Computed values

* CaB12 [Fm-3m]: r²SCAN interband ε2 (3 eV) 10, interband ε2 (5 eV) 6.9
* Y2IrAuIn4 [Amm2]: r²SCAN interband ε2 (3 eV) 15, interband ε2 (5 eV) 7.2